formula	space group	system	observed	functional	remark	result
SrTiO3	-	interstitial molybdenum (Mo_{i}) diffusion, tetragonal, q = +6	-	HSE	In r2SCAN a form with the displaced host atom further from the guest, or the host further rearranged, lies up to 0.1 eV below the lowest compact form; this method missed its lab check	ΔE_m for three-dimensional migration 3.20 eV
Y2O3	Ia-3	In migration by the vacancy mechanism, bixbyite, on Y's site, paired with a vacancy of Y, charge -3	-	HSE	-	ΔE_m for 3D migration 2.48 eV; maximum saddle-point energy of jumps in which the solute moves 2.08 eV
BAs	-	interstitial calcium (Ca_{i}) diffusion, zinc-blende, q = +2	-	r²SCAN	this method missed its lab check	ΔE_m for three-dimensional migration 2.30 eV
MoS2	-	interstitial fluorine (F_{i}) diffusion, bulk 2H, q = -1	-	HSE	r2SCAN's barrier changed by -0.11 eV from the smaller supercell to the larger, so it may not be converged in the cell's size; this method missed its lab check	hopping barrier within the (0 0 1) plane 1.10 eV
GaN	-	F migration by the vacancy mechanism, wurtzite, on N's site, paired with a vacancy of N, charge +3	-	CCSD(T) embedded in RPA+	The guest and the vacancy have formal charges of one sign, so they may repel, and be kept together only by the definition; this method missed its lab check	hopping barrier within the (0 0 1) plane 3.44 eV
BeO	-	interstitial fluorine (F_{i}) diffusion, wurtzite, q = +1	-	r²SCAN	At the highest saddle the closed shell isn't the lowest electronic state; this method missed its lab check	ΔE_m for three-dimensional migration 2.26 eV
GeO2	-	N migration by the vacancy mechanism, rutile, on O's site, paired with a vacancy of O, charge +1	-	RPA+ on HSE06's orbitals	this method missed its lab check	ΔE_m for three-dimensional migration 2.57 eV
InP	F-43m, no. 216	interstitial hafnium (Hf_{i}) diffusion, zinc-blende, q = +2	-	HSE	-	ΔE_m for 3D migration 1.39 eV
In2O3	-	interstitial beryllium (Be_{i}) diffusion, bixbyite, q = +2	-	RPA+ on HSE06's orbitals	this method missed its lab check	ΔE_m for three-dimensional migration 1.72 eV
ZnS	F-43m, no. 216	interstitial molybdenum (Mo_{i}) diffusion, zinc-blende, q = 0	-	HSE	At the highest saddle the closed shell isn't the lowest electronic state; If the spin changes on the way, to 4 unpaired electrons, the barrier in r2SCAN could be as low as 0.73 eV; If the spin changes on the way, to 4 unpaired electrons, the barrier in HSE06 could be as low as 0.77 eV; If the spin changes on the way, to 2 unpaired electrons, the barrier in r2SCAN in the smaller cell could be as low as 1.20 eV	ΔE_m for 3D migration 2.00 eV
Cu	Fm-3m, no. 225	ruthenium–vacancy pair moving on the copper sublattice, fcc	Cu (phase not stated): activation energy of diffusion = 257.5 kJ/mol (for Ru, 1221 to 1335 K, radiotracer)	r²SCAN	-	ΔE_m for 3D migration 1.23 eV; maximum saddle-point energy of jumps in which the solute moves 1.23 eV; activation energy for diffusion 2.38 eV; vacancy formation energy (VFE) 1.18 eV; binding energy of the solute-vacancy pair (positive when bound) 0.03 eV
NaBr	-	sodium vacancy migration, rock-salt, q = -1	-	r²SCAN	-	migration energy for a nearest-neighbour jump of 4.21 Å 0.60 eV
Ir	Fm-3m, no. 225	interstitial helium (He_{i}) diffusion, fcc	-	r²SCAN	-	ΔE_m for 3D migration 0.16 eV
Y3Al5O12	Ia-3d, no. 230	interstitial tungsten (W_{i}) diffusion, garnet, q = +2, unpaired electrons: 2	-	HSE	-	ΔE_m for 3D migration 1.20 eV
MgO	Fm-3m, no. 225	interstitial phosphorus (P_{i}) diffusion, rock-salt, q = -1	-	HSE	-	ΔE_m for 3D migration 1.22 eV
Ta	Im-3m	N migration by the interstitial mechanism, bcc	-	r²SCAN	-	ΔE_m for 3D migration 1.56 eV
purple plague (AuAl2)	Fm-3m, no. 225	interstitial aluminum (Al_{i}) diffusion, path: the easiest	-	r2SCAN on a learned potential's paths	-	migration energy ΔE_m 1.26 eV
La2O3	-	oxygen vacancy migration, hexagonal, q = +2	-	RPA+ on HSE06's orbitals	not checked against measurements	hopping barrier ΔE_m for the second-shortest site-to-site jump (3.14 Å) 0.57 eV
ZrSiO4	I41/amd, no. 141	interstitial tungsten (W_{i}) diffusion, zircon-type, q = +6	-	r²SCAN	-	migration energy barrier along the [0 0 1] direction 1.42 eV; upper bound to the energy barrier for migration in three dimensions 2.07 eV
SrRu2O6	P-31m	Sr migration by the vacancy mechanism, charge: 2, path: the easiest	-	r2SCAN on a learned potential's paths	-	migration energy ΔE_m 2.14 eV
BN	F-43m, no. 216	zinc–vacancy pair moving on the boron sublattice, zinc-blende, q = -4	-	HSE	The guest and the vacancy have formal charges of one sign, so they may repel, and be kept together only by the definition	ΔE_m for 3D migration 3.29 eV; maximum saddle-point energy of jumps in which the solute moves 1.38 eV
ZrO2	-	interstitial vanadium diffusion, monoclinic, q = +2, unpaired electrons: 3	-	RPA+ on HSE06's orbitals	this method missed its lab check	diffusion barrier along [1 0 1] 2.51 eV
Ge	Fd-3m	Mn migration by the interstitial mechanism, diamond-cubic, charge +2, unpaired electrons: 5	-	HSE	-	ΔE_m for 3D migration 0.60 eV
GaP	F-43m, no. 216	interstitial argon (Ar_{i}) diffusion, zinc-blende, q = 0	-	HSE	-	ΔE_m for 3D migration 0.90 eV